Computed values

[r²SCAN] Y2Rh3PdIn2 in P3m1: g(E_F) = 0.54 per eV per atom
[r²SCAN] Zr3GaN in Pm-3m, (100) surface: E_surf = 1.37 J/m2
[HSEsol] In₅N₂P₂Sb in R3m, No. 160: calculated electronic band gap = 0.00 eV
[r²SCAN] Ba₂SbO₅ in Pnma, No. 62: antimony electric field gradient (V_zz) = -12.8 ×10²¹ V/m², asymmetry parameter η of the Sb EFG tensor = 0.22, absolute value of eQV_zz/h at the antimony nucleus = 168 MHz, position of the highest-frequency peak in the antimony NQR spectrum = 49.9 MHz
[r²SCAN] NaLiTlMgSbSe₄ in R3m, No. 160: volumetric mass density = 5.05 g/cm^3, energy above the convex hull of competing phases = 32 meV atom⁻¹, atomization energy per atom = 3.07 eV atom⁻¹
[r2SCAN+rVV10] CeHBrCl in P6₃mc, No. 186: formation energy = -1.91 eV atom⁻¹
[r2SCAN+rVV10] Cu₂TaSe₄ in P4̄2m, No. 111: calculated band gap including spin-orbit coupling = 0.00 eV
[r2SCAN+rVV10] C28H40N4O4 in P-1: formation energy = -0.20 eV atom⁻¹
[r2SCAN+U] CuCo₂(AsO₄)₂ in P1̄, No. 2, at 300 K: κ_lat = 7.4 W m⁻¹ K⁻¹, lattice thermal conductivity κ_l in the absence of isotopic disorder = 7.4 W m⁻¹ K⁻¹, lattice contribution to the thermal conductivity with 100 nm grains = 4.9 W m⁻¹ K⁻¹, thermal diffusivity due to phonons = 2.9 mm²/s, isochoric heat capacity per unit volume = 2.54 MJ/(m³ K), C_v-weighted anharmonic phonon linewidth as % of frequency = 1.7
[r2SCAN+rVV10 with HSE06 band edges] CdS(100) [F4̄3m] on BaZnOS(010) [Cmcm]: hole barrier from CdS into BaZnOS = 0.251 eV, electron barrier from BaZnOS into CdS = -1.02 eV
[HSE] LaPS₄ in I4₁/acd, No. 142, chlorine dopant on a sulfur site, site 32g at 0.1 0.11 0.0 (remark: further charges may be stable): (+/−) thermodynamic transition level above the valence band edge = 2.03 eV, (+/−) thermodynamic transition level below the conduction band edge = 1.50 eV
[DD-RSH-CAM] Mg2NbN3 in C2/c, Li on Mg's site: (0/−) thermodynamic transition level above the valence band edge = 0.02 eV, (0/−) thermodynamic transition level below the conduction band edge = 2.78 eV
[HSE] Ta5CoSi2 in P-4m2: frequency of the lowest Γ-point optical mode (negative values denote imaginary frequencies) = 93.96 cm-1
[r2SCAN+rVV10] PbSnBr₄ in C2/m, No. 12: energy above the convex hull = 48 meV atom⁻¹, atomization energy per atom = 2.98 eV atom⁻¹, volumetric mass density = 5.19 g/cm^3, DFT+SOC formation energy = -0.843 eV atom⁻¹
[PET-MAD-S 1.6 (machine-learned potential)] K5CuO2Te in P4/mmm: Voigt–Reuss–Hill shear modulus = 10.95 GPa, Hill Young's modulus E_H = 28.72 GPa, elastic stiffness coefficient c11 = 47.72 GPa, elastic stiffness coefficient c12 = 9.44 GPa, elastic stiffness coefficient c13 = 15.92 GPa, elastic stiffness coefficient c33 = 51.73 GPa
[r²SCAN] Y₂CrCoSi₂C in Cm, No. 8: chromium electric field gradient (V_zz) = -4.34 ×10²¹ V/m², asymmetry parameter η of the Cr EFG tensor = 0.18, absolute value of eQV_zz/h at the chromium nucleus = 15.7 MHz, position of the highest-frequency peak in the chromium NQR spectrum = 7.92 MHz, cobalt electric field gradient (V_zz) = 2.05 ×10²¹ V/m², asymmetry parameter η of the Co EFG tensor = 0.45
[r²SCAN] Mg₂PtIrO₈ in Cmmm, No. 65: K/G = 2.17, speed of sound (longitudinal) = 5.98 km/s, transverse sound velocity = 3.20 km/s, Debye velocity = 3.57 km/s, θ_Debye = 479 K, minimum lattice thermal conductivity κ_min = 1.4 W m⁻¹ K⁻¹
[r2SCAN+rVV10] AgBi₃Se₅ in C2/m, No. 12: centroid of the occupied Se 4p PDOS (E_VBM = 0) = -2.80 eV
[r²SCAN] Ru₄ZnAl₅ in P4/mmm, No. 123: small-sphere absorption in water over the 400–700 nm range = 18 μm²/μm³, small-sphere absorption in water over the 700–1350 nm range = 8.9 μm²/μm³
[r²SCAN] Fe3PdP4 in Pm: worst-axis ρ_0λ = 64.6 ×10⁻¹⁶ Ω m², spin polarization P of the electric current = 32 %
[a learned potential] amorphous Al–Si–Ta–O (25.7 at.% Al, 9.3 at.% Si, 2.2 at.% Ta and 62.8 at.% O): specific mass = 3.080 g/cm^3, number density = 78.43 atoms/nm³, average cation CN = 4.364
[r²SCAN] LiGa(SeO₃)₂ in I4̄2d, No. 122, at 300 K: a-axis lattice thermal conductivity of a single 100 nm grain = 2.1 W m⁻¹ K⁻¹, lattice thermal conductivity along the b axis within a single 100 nm grain = 2.1 W m⁻¹ K⁻¹, phonon thermal conductivity in the c direction inside one 100 nm grain = 3.0 W m⁻¹ K⁻¹
[r2SCAN+rVV10] uranium difluoride dioxide (UO₂F₂) in R3̄m, No. 166: number of electrons in occupied 6d states per U atom = 1.5, centroid of the occupied U 6d PDOS (E_VBM = 0) = -3.26 eV, number of electrons in occupied 5f states per U atom = 2.6, centroid of the occupied U 5f PDOS (E_VBM = 0) = -1.45 eV, number of electrons in occupied 2p states per O atom = 4.2, centroid of the occupied O 2p PDOS (E_VBM = 0) = -1.93 eV
[HSEsol+SOC] Nb₂TiSiC₄ in P3m1, No. 156: electronic DOS in a window of about ±0.2 eV centered on the Fermi energy = 0.309 states/eV per atom
[r2SCAN+D4] K₃TeO₃F₃ in R3, No. 146: frequency of the lowest Γ-point optical mode (negative values denote imaginary frequencies) = 64.50 cm-1, mean electronic dielectric constant ε_∞ = 2.340, isotropically averaged refractive index n(λ → ∞) = 1.530, refractive index difference n_e − n_o = -0.015
[HSE] digallium trisulfide (Ga₂S₃) in R3̄m, No. 166, (0001) surface, outermost layer S, subsurface Ga, from the bulk band edges: surface ionization potential (IP) = 7.07 eV
[r²SCAN] Sc6Ir2Ga in Immm: R(450 nm) = 48 %, R(550 nm) = 51 %, R(633 nm) = 53 %, R(650 nm) = 53 %
[r2SCAN+rVV10] Mn₂PdBi₂ in C2/m, No. 12: magnetic moment = 1.60 μB per atom
[r2SCAN+rVV10] (HCl)₂(SeCl₄) in C2/c, No. 15: m_h* (3° from c) = 2.8 m_0, m* of holes at 3° from the normal to (100) = 4.0 m_0, hole effective mass along the b axis = 5.1 m_0
[r2SCAN with HSE06 band edges] Li3Zn2SbO6 in C2/m, Sb vacancy: (4−/5−) thermodynamic transition level above the valence band edge = 2.73 eV, (4−/5−) thermodynamic transition level below the conduction band edge = 1.81 eV
[GGA-PBE] lithium fluoride (LiF): bulk elastic modulus = 67 GPa; vs expt.: bulk modulus = 65 GPa (isothermal, static compression)
[r²SCAN] CuIn2SbO6 in R3: interband contribution to ε_2 at 3 eV = 0.46, interband contribution to ε_2 at 5 eV = 1.9